Computed values

Formula; Space group; Functional; Remark; Result; expt.
monoclinic Ba3O6W; No. 14; HSE06; without LO-TO splitting; highest phonon wavenumber at q = 0 (without LO–TO splitting) 803 1/cm; -
NiBi2; C2/m; r²SCAN+rVV10; -; V/N 23.5 Å³/atom; -
U2WC3; P-3m1; r²SCAN; -; "maximum local magnetic moment 0.95 Bohr magnetons; μ_0M_s 0.00 T; magnitude of the spin polarisation P at the Fermi energy 0.0 %; energy gain of the FM state over the most stable alternative spin configuration -23 meV per magnetic atom"; -
orthorhombic KMnO4; No. 62; r²SCAN; -; "volumetric mass density 2.85 g/cm3; atomization energy per atom 4.13 eV atom⁻¹"; density = 2.703 g/cm³ (293 K), cohesive energy = 2203.8 kJ/mol (enthalpy of atomisation at 298 K)